First-principles data

HfSnO4 [Pmn21] by DFT (PBEsol) => unit cell volume 122.4 Å³, number of atoms in the cell 12
CsTi3O6 [Cm] by r2SCAN meta-GGA => cell volume (Z = 2) 330.0 Å³
Ba2F2ClBr [P4mm] by DFT (PBEsol) => cell volume V 142.6 Å³, number of formula units Z 1
ScMn2FeIr4 [Cmmm] by r2SCAN meta-GGA => unit-cell volume 232.5 Å³, number of atoms in the cell 16, volume per atom 14.53 Å³
MgCd3SnSiO8 [R3m] by r2SCAN meta-GGA => cell volume (hexagonal axes) 514.1 Å³, number of formula units Z 3
Mg3Er [Fm-3m] by SOGGA => volume of the conventional unit cell (16 atoms) 386.9 Å³, volume per atom 24.18 Å³
Hg3SSeTe [Imm2] by PET-OMat-S (machine-learned potential) => cell volume V 377.4 Å³, number of atoms in the cell 12
Ga2Sc3N5 [C2/m] by HSE06 hybrid DFT => cell volume 211.3 Å³, number of formula units Z 2
Ti2PdCu2 [P4/nmm] by r2SCAN meta-GGA => volume of the unit cell 141.8 Å³, number of formula units Z 2
TbNi10Si2 [P4/nmm] by r2SCAN meta-GGA => volume of the conventional unit cell 303.9 Å³, number of formula units Z 2, volume per atom 11.69 Å³
Ti10N13 [C2/m] by r2SCAN meta-GGA => cell volume V (46 atoms) 483.9 Å³
HfZr2Cu [P4/mmm] by HISS => cell volume 81.58 Å³, number of formula units Z 1
zinc pyroarsenate [C2/m] by DFT-LDA => cell volume (22 atoms) 252.2 Å³
Cs4Li4CrMo3O16 [P-43m] by r2SCAN+rVV10 => volume of the unit cell 570.6 Å³, number of formula units Z 1, volume per atom 20.38 Å³
zinc diarsenide [Pa-3] by SCAN+rVV10 => volume of the unit cell 229.3 Å³, number of atoms in the cell 12
CoPd2Cu3Sn2 [Pmmm] by DFT (PBEsol) => unit cell volume 113.1 Å³, number of atoms in the cell 8, volume per atom 14.14 Å³
La6Ag3N2 [I4/mmm] by r2SCAN meta-GGA => cell volume (Z = 2) 611.4 Å³
PrCo(CN)6 [P6_3/mmc] by r2SCAN meta-GGA => unit cell volume (28 atoms) 668.1 Å³
L12 Cu3Pt by DFT (PBEsol) => unit cell volume 49.41 Å³, number of atoms in the cell 4, volume per atom 12.35 Å³
In5GaSb6 [P-4m2] by PET-MAD-S 1.6+D3(BJ) (machine-learned potential) => unit cell volume 400.7 Å³, number of atoms in the cell 12
triclinic gadolinium pyrosilicate by r2SCAN meta-GGA => volume of the conventional unit cell 542.5 Å³, number of formula units Z 4
BeNa2SiSe4 [I-4] by r2SCAN meta-GGA => conventional cell volume (Z = 2) 376.3 Å³
magnetite (iron(II,III) oxide) by DFT (PBEsol) => volume of the unit cell 566.4 Å³, number of formula units Z 8
cubic SrVO3 [Pm-3m] by DFT (PBE) => unit cell volume 58.06 Å³, number of atoms in the cell 5